DFT results

crystal  symmetry  case  method  remark  result
o-HfO2  #29  complex formed by Sr at the Hf position and an O vacancy  r2SCAN  the host may rearrange around Sr_Hf–v_O(+2)  metastable trap level Et − Ev (2+/1+) -0.38 eV
beta-Si3N4  #176  complex formed by P at the Si position and a H interstitial  r2SCAN  -  metastable trap level Et − Ev (2+/1+) 2.51 eV; metastable trap level Et − Ev (1+/0) 0.76 eV; metastable trap level Et − Ev (0/1-) 3.77 eV; metastable trap level Et − Ev (1-/2-) 3.53 eV
beta-Ga2O3  -  complex formed by Ge at the Ga position and a Ga vacancy  PBE0  -  metastable trap level Et − Ev (0/1-) 2.02 eV; metastable trap level Et − Ev (1-/2-) 1.94 eV
cubic In2O3  -  complex formed by C at the O position and F at the O position  r2SCAN  -  metastable trap level Et − Ev (4+/3+) 0.76 eV; metastable trap level Et − Ev (3+/2+) 1.60 eV; metastable trap level Et − Ev (2+/1+) 1.54 eV; metastable trap level Et − Ev (1+/0) 1.61 eV; metastable trap level Et − Ev (0/1-) 1.88 eV
HfZrO4  Pc  Al on Zr's site next to Al on Zr's site, an ordered alloy  HSE06  the host may rearrange around Al_Zr–Al_Zr(0)  metastable trap level Et − Ev (0/1-) 1.96 eV; metastable trap depth Ec − Et (0/1-) 3.62 eV
anatase TiO2  I41/amd  vacancy of O next to a vacancy of Ti  r2SCAN  -  metastable trap level Et − Ev (1-/2-) 0.37 eV
α-Al2O3  -  complex formed by Ge at the Al position and N at the O position  PBE0  -  metastable trap level Et − Ev (3+/2+) 0.87 eV
GaN  -  complex formed by Be at the Ga position and Zn at the Ga position  HSE06  the host may rearrange around Be_Ga–Zn_Ga(+1)  metastable trap level Et − Ev (1+/0) 0.60 eV; metastable trap depth Ec − Et (1+/0) 2.60 eV